Computed values

crystal, symmetry, functional, total-energy difference E − E(ordered P312) [meV atom⁻¹]
BaBiO6Pt, P-31m, GGA-PBEsol, 24.83